crystal & symmetry & case & theory & result \\
\hline
C$_2$Ge$_3$Sn & #8 & at 2 GPa & PBEsol+SOC & electronic density of states near the Fermi level (within about 0.2 eV) 0.283 states/eV per atom \\
Ag5GaAl6 & C2/m & - & r2SCAN meta-GGA & Ag 4d PDOS at E$_F$ (states/eV/Ag atom) 0.057; Ga 4s PDOS at E$_F$ (states/eV/Ga atom) 0.055; Ga 4p PDOS at E$_F$ (states/eV/Ga atom) 0.27; Al 3p PDOS at E$_F$ (states/eV/Al atom) 0.25 \\
CoIn$_2$O$_6$Sn & #146 & - & r2SCAN+U & ratio of bulk modulus to shear modulus 2.57; longitudinal acoustic velocity 6.14 km/s; transverse acoustic velocity 3.10 km/s; Debye sound velocity v$_D$ 3.48 km/s; Debye temperature (Θ$_D$) 452 K; κ$_L$,min 1.3 W/m-K \\
B$_2$Co$_3$Zn & #12 & - & r2SCAN meta-GGA & resistivity–mean free path product along the worst axis 86.8 ×10⁻¹⁶ Ω m² \\